Calculated properties

rhombohedral Mn3GeBr8 in R-3m, rhombohedral; r²SCAN+U+rVV10; net moment: 0.0 μB per atom
tetragonal AcMn2PaO8 in I-4, tetragonal; r²SCAN+U shifted to the HSE06 gap; refractive index at 589 nm (across c): 2.46; refractive index at 589 nm (along c): 2.23
tetragonal ZnBe3O4 in I-42m, tetragonal, neutral vacancy on the zinc sublattice, Zn-rich limit; DFT-r2SCAN; defect formation energy: 6.0 eV
orthorhombic Ag5(AsO4)F2 in Amm2, orthorhombic, holes; HSE06 + SOC; highest power factor over relaxation time (300 K): 16 ×10¹⁰ W/(m K² s); highest power factor over relaxation time (600 K): 30 ×10¹⁰ W/(m K² s); highest power factor over relaxation time (900 K): 38 ×10¹⁰ W/(m K² s)
rhombohedral Li3SrCrN3 in R-3, rhombohedral; DFT-HSE06; calculated least direct gap: 1.83 eV
monoclinic Ti6RhNi5 (100) in C2/m, monoclinic, 12.7-Å-thick slab; DFT-PBEsol; work function: 4.0 eV
orthorhombic Ba3U2O4N3 in Immm, orthorhombic; DFT-r2SCAN; sizes of spin moments (with spin-orbit coupling, U): 0.44 μB
Zr2CrZn3 in R-3m; optB86b-vdW; density of states within about 0.4 eV of the Fermi level: 0.964 states/eV per atom; largest spin moment on one atom: 1.844 μB
rhombohedral ZrS2 in R-3m, rhombohedral, aluminum substitutional on zirconium, defect formation energy minimized over growth conditions; r²SCAN+rVV10 with HSE06 band edges (remark: further charges may be stable); formation energy with Fermi level in mid gap: 1.15 eV
tetragonal TiIr4Zn3 in I4/mmm, tetragonal; DFT-r2SCAN; field gradient Vzz (Ti): -0.80 ×10²¹ V/m²; field gradient's asymmetry (Ti): 0.00; quadrupole coupling size (Ti): 4.76 MHz; highest NQR line (Ti): 1.02 MHz
trigonal Ag2PtI6 in P-31m, trigonal; r²SCAN+rVV10; nearest neighbours (Pt–I): 2.70 Å; nearest neighbours (Ag–I): 3.00 Å
monoclinic AgAuSe4 in P2_1/m, monoclinic; r²SCAN+rVV10; nearest neighbours (Se–Se): 2.40 Å; nearest neighbours (Au–Se): 2.49 Å; nearest neighbours (Ag–Se): 2.59 Å
LaBi3Mn8O20 in Pm; r²SCAN+U shifted to the HSE06 gap; calculated onset above band gap: 0.07 eV; onset of direct absorption at 10 per μm: 3.21 eV; direct absorption at 589 nm: 0.00 per μm; efficiency of an ideal solar cell 0.5 μm thick by direct absorption: 10.1 %
FePSe in P21/c; DFT-r2SCAN; energy of formation: -0.3 eV per atom
tetragonal SrIrAlSi2 in I-4m2, tetragonal, 193Ir Mössbauer resonance; DFT-r2SCAN; isomer shift against Ir metal (Ir): -0.09 mm/s
tetragonal La2MgSi2 in P4/mbm, tetragonal; DFT-r2SCAN; wavelength (dip in reflectance): 400 nm; reflectance (dip in reflectance): 46 %
CuCr2Te4 in Fd-3m; r²SCAN+rVV10; bulk modulus: 65 GPa
orthorhombic Ag2GeTe3 in Cmc2_1, orthorhombic; DFT-HSE06; calculated band gap: 0.6 eV [expt.: Ag2GeTe3 (phase not stated): band gap = 0.25 eV (electrical)]
rhombohedral CuGeAsSe in R3m, rhombohedral; DFT-HSE06; net moment: 0.0 μB per atom
monoclinic La3Zn4Ge2 in C2/m, monoclinic; DFT-r2SCAN; elastic constant (C11): 117 GPa; elastic constant (C12): 47.8 GPa; elastic constant (C13): 26.8 GPa; elastic constant (C22): 129 GPa; elastic constant (C23): 52.2 GPa; elastic constant (C33): 134 GPa
murdochite-type Mg6MnO8; r²SCAN+U; mean on site force constant (Mg): 187 N/m; mean on site force constant (Mn): 529 N/m; mean on site force constant (O): 218 N/m
aluminum phosphide (110)/germanium (110) junction; r²SCAN+rVV10; work of separation: 2.22 J/m²; shortest distance across: 2.39 Å; interface dipole: -0.21 eV
rhombohedral SrSn2As2 in R-3m, rhombohedral, conduction electrons; r²SCAN + SOC (remark: The undoped crystal's own electrons and holes change the coefficient by 10 μV/K or more up to 10¹⁹ per cm³ at 300 K, up to 10²⁰ at 600 K and up to 10²⁰ at 900 K, and the second set's often at heavier doping and lower temperature too. Those values hang on the gap, and on giving electrons and holes the same relaxation time. r2SCAN usually makes a gap too narrow. HSE06 gives these bands a gap of 0.03 eV); highest power factor over relaxation time (300 K): 24 ×10¹⁰ W/(m K² s); highest power factor over relaxation time (600 K): 53 ×10¹⁰ W/(m K² s); highest power factor over relaxation time (900 K): 83 ×10¹⁰ W/(m K² s)
TaNi2 (001)/Ba3Nb2O8 (0001) junction; r²SCAN+rVV10 (remark: this method failed a lab check: work of separation); work of separation: 0.66 J/m²
rhombohedral ordered In0.75Ga0.25S in R3m, rhombohedral; r²SCAN+rVV10; density: 4.48 g/cm³; energy above competing phases: 27 meV/atom; cohesive energy: 3.61 eV/atom
tetragonal W2Rh2CuAl3 in P4mm, tetragonal; DFT-HSE06; volume: 14 Å³ per atom
trigonal ordered Hf0.8Ti0.2SSe in P3m1, trigonal, (0001)-plane biaxial strain: +2%; rVV10; volume: 24 Å³ per atom
C14H14Br4Hg2S2 in C2/c; r²SCAN+rVV10; energy above hull: 111 meV/atom; cohesive energy: 4.39 eV/atom; density: 3.36 g/cm³; formation energy with spin-orbit coupling: -0.104 eV/atom
monoclinic Y4Ni6Al23 in C2/m, monoclinic; DFT-r2SCAN; elastic constant (C11): 185 GPa; elastic constant (C12): 50.7 GPa; elastic constant (C13): 71.0 GPa; elastic constant (C22): 208 GPa; elastic constant (C23): 80.9 GPa; elastic constant (C33): 162 GPa
YZn2Ga, film, in (10-10) orientation,, slab thickness of about 7 Å, surface indexed in the ordered cell; WC (remark: doubtful); density of states within about 0.2 eV of the Fermi level: 0.490 states/eV per atom
indium (001)/AlGaN2 (100) [wurtzite (11-20)] junction, fit 2; r²SCAN+rVV10; shortest distance across: 2.22 Å; interface dipole: -0.257 eV
antifluorite Mg2C, (001)-plane biaxial strain: -1.5%; SevenNet-0+D3(BJ) (machine-learned potential); lowest optical phonon at the zone centre (negative if imaginary): 350.3 cm⁻¹